## orthorhombic Sc2S3(001)/cubic Si(110) heterojunction, fit 4
r²SCAN+rVV10 with HSE06 band edges results
valence-band edge of Sc2S3 above that of Si: -1.65 eV
conduction-band edge of Sc2S3 above that of Si: -0.838 eV

## TiPd3Al (space group Cmcm, no. 63)
DFT-r2SCAN results
plasma energy: 4.13 eV
vF,rms: 4.20 ×10⁵ m/s
ρ·λ: 13.2 ×10⁻¹⁶ Ω m²
minimum plasma energy ħω_p: 1.97 eV
Drude plasma energy (maximum over directions): 4.94 eV
electrical resistivity times electron mean free path (ρ·λ) for transport along the best axis: 9.44 ×10⁻¹⁶ Ω m²

## Sr3Ge3Si (space group C2/m)
DFT-r2SCAN results
plasma energy: 2.33 eV
vF,rms: 3.91 ×10⁵ m/s
ρ·λ: 40.1 ×10⁻¹⁶ Ω m²
minimum plasma energy ħω_p: 1.15 eV
Drude plasma energy (maximum over directions): 3.50 eV
electrical resistivity times electron mean free path (ρ·λ) for transport along the best axis: 19.7 ×10⁻¹⁶ Ω m²

## Rb2Tm2PuS6 (space group C2/m, no. 12)
r²SCAN+rVV10 results
effective mass of holes in the b direction: 1.3 m0
m*h,a: 1.5 m0

## CuMnIn4S8 (space group R3m, no. 160)
DFT-r2SCAN results
Cu c-axis RMS displacement at 298 K: 0.119 Å
r.m.s. amplitude of thermal vibration of Cu transverse to the c-axis at T = 298 K: 0.124 Å
Mn c-axis RMS displacement at 298 K: 0.091 Å
r.m.s. amplitude of thermal vibration of Mn transverse to the c-axis at T = 298 K: 0.105 Å
In c-axis RMS displacement at 298 K: 0.106 Å
r.m.s. amplitude of thermal vibration of In transverse to the c-axis at T = 298 K: 0.104 Å

## HgZn3SeTe3 (space group R3m, no. 160), at p = 2 GPa
DFT-PBEsol results
calculated E_gap: 0.00 eV

## NbI2Cl5 (space group I4mm)
r²SCAN+rVV10 results
net magnetic moment μ: 0.02 μB/atom

## Zn2TeSe (space group Cm, no. 8), self-trapped hole (STH)
r²SCAN+rVV10 results
remark: no self-trapped carrier was found
trapping energy E_trap: 0.00 eV